Simulation summary

When TiFePd2 (P4/mmm, tetragonal) is calculated with DFT-r2SCAN, the mean imaginary part of the interband dielectric function from 800 to 2500 nm is 30.